Ag1 Au2 La4 Zn5 in Fmm2; MACE-MPA-0 (machine-learned potential); unit cell volume 1141 Å³; number of atoms in the cell 48; volume per atom 23.77 Å³
Ga3 Ni2 Y2 in C2/m; DFT-PBEsol; cell volume V 239.5 Å³; number of formula units Z 2
AgCrF4 in P21/c; DFT (r2SCAN); volume of the unit cell (12 atoms) 154.0 Å³
rutile PtO2 in P42/mnm; vdW-DF-cx; conventional cell volume 65.92 Å³; number of atoms in the cell 6
S8 Si1 Zr3 in P-3m1; DFT (LDA); unit cell volume 239.9 Å³; number of formula units Z 1
Cu7 Rh1 in Fm-3m; hybrid DFT (HSE06); unit cell volume 391.4 Å³; number of formula units Z 4
Ba2SrSc in F-43m; AM05+SOC; cell volume V (Z = 4) 712.9 Å³
Ir1 Li2 O6 Os1 in R-3; PET-OMat-S (machine-learned potential); volume of the unit cell (hexagonal axes, Z = 3) 301.7 Å³; volume per atom 10.06 Å³
Cr1 N4 Nb1 V2 in Cmmm; DFT-PBEsol; unit-cell volume (Z = 2) 144.4 Å³; volume per atom 9.025 Å³
Au1 In5 Y3 in P-62m; DFT (r2SCAN); cell volume V (Z = 1) 221.0 Å³
As1 Ga1 In1 P1 in Pmm2; DFT (LDA); cell volume V 93.66 Å³; number of formula units Z 1
Ba2 Hg1 O3 in C2/c; DFT (r2SCAN); unit-cell volume 935.2 Å³; number of formula units Z 8; volume per atom 19.48 Å³
Ge2 O8 Sn1 Zr1 in Cmmm; SCAN; volume of the conventional unit cell (24 atoms) 262.4 Å³
NaCl-type CaSe; DFT-PBE; unit-cell volume (8 atoms) 211.5 Å³; volume per atom 26.44 Å³
Tl-1212 TlSr2YCu2O7; r²SCAN+U; unit cell volume (13 atoms) 173.0 Å³
Ge1 La6 S3 Sb2 in C2/m; r²SCAN+rVV10; cell volume 704.4 Å³; number of atoms in the cell 24; volume per atom 29.35 Å³
Ge5 Li2 Zn1 in I-42d; r²SCAN+rVV10; unit cell volume 614.4 Å³; number of formula units Z 4
In1 N2 Sc3 in P63/mmc; PET-OMat-S (machine-learned potential); unit cell volume 184.5 Å³; number of formula units Z 2
C4 Ga3 O4 Sc1 Y4 in Pm; DFT (r2SCAN); unit cell volume (16 atoms) 225.2 Å³; volume per atom 14.08 Å³
α-GeTe; MACE-MPA-0 (machine-learned potential); volume of the unit cell (hexagonal axes) 171.5 Å³; number of formula units Z 3; volume per atom 28.59 Å³
Cd1 Hg2 Se6 Zn3 in P1; hybrid DFT (HSE06); volume of the unit cell (Z = 1) 312.5 Å³; volume per atom 26.04 Å³
Li1 P1 S1 Zr1 in R3m; DFT (r2SCAN); unit cell volume (hexagonal axes, Z = 3) 225.0 Å³
GeSb2SeTe3 in R3m; rev-vdW-DF2; unit-cell volume (hexagonal axes) 627.6 Å³; number of atoms in the cell 21
N1 Sc1 Zn1 Zr2 in P4/mmm; DFT (LDA); cell volume (Z = 1) 81.72 Å³